1. Sr2Sn2Bi (Cmmm): r2SCAN+rVV10 calculated energy gap 0.00 eV
2. Co2GaAl (P4/mmm): HSE06 cell volume per atom 11.3 Å3/atom
3. Pr2Zn3Ge6 (Cmcm): r2SCAN R at λ = 450 nm 59 %, R at λ = 550 nm 55 %, R at λ = 633 nm 54 %, R at λ = 650 nm 55 %
4. rock-salt BaO (Fm-3m), +1% biaxial strain in the (110) plane: PET-OMAD-S+D3(BJ) (machine-learned potential) cell volume per atom 20.6 Å3/atom
5. ordered Mg2Ge0.5Si0.5 (P4/mmm): HSE06 + SOC thermoelectric power of the undoped crystal at 300 K -113 μV K⁻¹, thermoelectric power of the undoped crystal at 600 K -16 μV K⁻¹, thermoelectric power of the undoped crystal at 900 K -1 μV K⁻¹
6. Mg3Pd4Ga (I4/mmm): r2SCAN cell volume per atom 15.3 Å3/atom
7. BaS(100) (Fm-3m) on top of CdTe(110) (F-43m), coincidence cell 2: r2SCAN+rVV10 ideal work of separation 0.414 J m-2, shortest distance across the interface 2.59 Å, interfacial dipole energy -1.36 eV
8. Pnma SrZnO2(100) on P63mc Al4SiC4(10-10): r2SCAN+rVV10 with HSE06 band edges valence band discontinuity ΔEv (positive if higher in SrZnO2) -0.51 eV, conduction band discontinuity ΔEc (positive if higher in SrZnO2) 1.41 eV
9. Sc3GeC (Pm-3m): r2SCAN cell volume per atom 17.4 Å3/atom
10. MgCu5 (P-62m): r2SCAN imaginary part of the dielectric constant due to interband transitions at 0.5 eV 49, imaginary part of the dielectric constant due to interband transitions at 0.75 eV 15, imaginary part of the dielectric constant due to interband transitions at 1 eV 12, imaginary part of the dielectric constant due to interband transitions at 1.25 eV 21, imaginary part of the dielectric constant due to interband transitions at 1.5 eV 19, imaginary part of the dielectric constant due to interband transitions at 2 eV 7.4
11. NpNaK2Cl6 (P2_1/c): r2SCAN+U size of the Na NMR quadrupolar coupling CQ 0.324 MHz, highest nuclear quadrupole resonance frequency of sodium 0.170 MHz
12. CeGaTe2 (P21/m): r2SCAN+rVV10 E_above_hull 26 meV atom⁻¹, E_coh per atom 4.26 eV atom⁻¹, crystal density 6.73 g/cm3, spin-orbit-corrected formation energy per atom -1.157 eV atom⁻¹
13. Cu6SnWSe8 (F-43m), W vacancy, in the growth that favours it most: r2SCAN with HSE06 band edges formation energy E_f of the defect with charge -2 for a Fermi level at the top of the valence band 3.64 eV
14. Li2CdSn (F-43m), electrons: HSE06 + SOC maximum power factor divided by relaxation time at 300 K 15 ×10¹⁰ W/(m K² s), maximum power factor divided by relaxation time at 600 K 57 ×10¹⁰ W/(m K² s), maximum power factor divided by relaxation time at 900 K 110 ×10¹⁰ W/(m K² s)
15. R-3m Bi(0001) on Fd-3m Si(111): r2SCAN+rVV10 with HSE06 band edges (remark: this method failed a lab check: a barrier's change between two metals on one substrate) electron Schottky barrier 0.71 eV, hole Schottky barrier 0.41 eV
16. CuAu2Zn3 (P4/mmm): PBEsol incompressibility 140 GPa